Al2Se2S (C2/m), at 300 K
functional: r2SCAN+rVV10
median group velocity of heat-carrying phonons along the direction of lowest thermal conductivity: 1.8 km s⁻¹
median heat-carrier lifetime in the least thermally conductive direction: 56 ps

VW3Se8 (P-6m2), at 300 K
functional: r2SCAN+rVV10
median speed of the phonons responsible for heat conduction along the easiest heat-flow direction: 2.2 km s⁻¹
τ_median of heat carriers along the axis of largest κ: 42 ps

CuNaO₂ (C2/m), calculated at 300 K
functional: r2SCAN
median speed of the phonons responsible for heat conduction along the easiest heat-flow direction: 4.5 km s⁻¹
τ_median of heat carriers along the axis of largest κ: 4.6 ps

S₂Se₂VW (P-6m2), calculated at 300 K
functional: r2SCAN+rVV10
median group velocity of heat-carrying phonons along the direction of lowest thermal conductivity: 1.4 km s⁻¹
median heat-carrier lifetime in the least thermally conductive direction: 63 ps